First-principles data

Within r2SCAN meta-GGA, LaMn₂P₂ in I4/mmm is found to have an energy above the hull (EAH) of 9 meV atom⁻¹, a cohesive energy E_c of 4.48 eV/atom, a density of states at the Fermi level of 0.45 per eV per atom, an unrenormalised electronic heat capacity coefficient of 5.25 mJ/(mol K²) and a mass per unit volume of 5.57 g cm⁻³. Within PBEsol+DMFT, AlCo₂Si₂ in C2/m is found to have a Sommerfeld constant of 3.870 mJ/(mol K²). Nb2PtSn in P4/mmm was studied in r2SCAN meta-GGA, where its energy above the hull (EAH) equals 72 meV atom⁻¹, its cohesive energy E_c equals 5.87 eV/atom, its density of states at the Fermi level equals 0.67 per eV per atom, its unrenormalised electronic heat capacity coefficient equals 6.32 mJ/(mol K²), its mass per unit volume equals 11.69 g cm⁻³ and its formation energy with SOC equals -0.407 eV/atom. CrO₄Re in C2/m was studied in r²SCAN+U, where its energy above the hull (EAH) equals 0.0 meV atom⁻¹, its density of states at the Fermi level equals 0.08 per eV per atom, its unrenormalised electronic heat capacity coefficient equals 1.14 mJ/(mol K²), its mass per unit volume equals 8.13 g cm⁻³ and its formation energy with SOC equals -2.041 eV/atom. Co2C in Pnnm was studied in r2SCAN meta-GGA, where its vibrational entropy at 50 K equals 2.1 J/(mol K), its vibrational entropy at 100 K equals 12.6 J/(mol K), its vibrational entropy at 200 K equals 37.5 J/(mol K), its vibrational entropy at 298 K equals 58.5 J/(mol K), its vibrational entropy at 600 K equals 103.8 J/(mol K) and its vibrational entropy at 1000 K equals 140.1 J/(mol K). Experiment gives it a standard entropy of 17.8 cal/(mol K) (orthorhombic, 298 K). Within r2SCAN meta-GGA, AgAu in P-6m2 is found to have a S_298.15 of 93.42 J/(mol K). AlCoGaY in Cmc2₁ was studied in PBEsol+DMFT, where its Sommerfeld constant equals 9.224 mJ/(mol K²). CoLa₄Te₂ in I4/mmm was studied in r²SCAN+rVV10, where its energy above the hull (EAH) equals 86 meV atom⁻¹, its cohesive energy E_c equals 4.84 eV/atom, its density of states at the Fermi level equals 0.71 per eV per atom, its unrenormalised electronic heat capacity coefficient equals 11.69 mJ/(mol K²), its mass per unit volume equals 6.82 g cm⁻³ and its formation energy with SOC equals -0.988 eV/atom. Within r2SCAN meta-GGA, Sc2FeRuRh4B2 in P4/mbm is found to have an energy above the hull (EAH) of 0.0 meV atom⁻¹, a cohesive energy E_c of 6.10 eV/atom, a density of states at the Fermi level of 0.23 per eV per atom, an unrenormalised electronic heat capacity coefficient of 5.4 mJ/(mol K²) and a mass per unit volume of 8.66 g cm⁻³. ZrPd8Cu2 in C2/m was studied in r2SCAN meta-GGA, where its energy above the hull (EAH) equals 25 meV atom⁻¹, its cohesive energy E_c equals 4.57 eV/atom, its density of states at the Fermi level equals 0.40 per eV per atom, its unrenormalised electronic heat capacity coefficient equals 10.3 mJ/(mol K²) and its mass per unit volume equals 10.89 g cm⁻³. Within PET-OMAD-S (machine-learned potential), hexagonal InGaO3 in P63/mmc is found to have a min. optical phonon freq. at Γ (imag. as negative) of 82.63 cm-1, an isotropically averaged linear thermal expansion coefficient (TEC) at 300 K of 6.176 ppm/K, a CTE perpendicular to c at 300 K of 7.362 ppm/K, a linear thermal expansion coefficient parallel to the c axis at 300 K of 3.801 ppm/K, a mode-averaged Grüneisen parameter at T = 300 K of 1.184 and a C_P(T = 300 K) of 98.15 J/(mol K). Within PBEsol with spin–orbit coupling, CeRh3 in Pm-3m is found to have a λ_e-ph of 0.29, a proportion of the total e-ph coupling strength λ carried by the three lowest-lying branches of 33 %, a superconducting critical temperature T_c of 0.00 K, a superconducting Tc from anisotropic theory of 0.00 K, a phonon-enhanced Sommerfeld coefficient of 9.5 mJ/(K² mol of formula units) and a total DOS at the Fermi level (both spins) of 0.78 per eV per atom. Experimentally, CeRh3 (Pm-3m) has a Sommerfeld coefficient of 14 mJ/(mol K²) (AuCu3 type). Y6Sn2ON in Fm-3m was studied in r2SCAN meta-GGA, where its energy above the hull (EAH) equals 113 meV atom⁻¹, its cohesive energy E_c equals 5.28 eV/atom, its density of states at the Fermi level equals 0.65 per eV per atom, its unrenormalised electronic heat capacity coefficient equals 15.3 mJ/(mol K²), its mass per unit volume equals 6.11 g cm⁻³ and its formation energy with SOC equals -1.396 eV/atom. Within r2SCAN meta-GGA, CrB-type CaSi in Cmcm is found to have a constant-volume heat capacity at 50 K of 7.8 J/(mol K), a constant-volume heat capacity at 100 K of 25.8 J/(mol K), a constant-volume heat capacity at 200 K of 41.0 J/(mol K), a constant-volume heat capacity at 298 K of 45.6 J/(mol K), a constant-volume heat capacity at 600 K of 48.8 J/(mol K) and a constant-volume heat capacity at 1000 K of 49.4 J/(mol K). Measurements on it find a heat capacity of 46.42 J/(mol K) (orthorhombic, 298.15 K). Ge₄Pd₃Y₂ in Cmce was studied in r2SCAN meta-GGA, where its energy above the hull (EAH) equals 61 meV atom⁻¹, its cohesive energy E_c equals 4.77 eV/atom, its density of states at the Fermi level equals 0.42 per eV per atom, its unrenormalised electronic heat capacity coefficient equals 8.82 mJ/(mol K²) and its mass per unit volume equals 8.06 g cm⁻³. Within r2SCAN meta-GGA, GeO₄Si in P3₁21 is found to have a mean atomic volume V_at (T = 300 K) of 13.20 Å³/atom, a density at 300 K of 3.45 g cm⁻³, a B_static of 42 GPa, a modulus of hydrostatic compression at a temperature of 0 K of 41 GPa, a modulus of hydrostatic compression at a temperature of 300 K of 41 GPa and a heat capacity at constant pressure (T = 300 K) of 96.6 J/(mol K).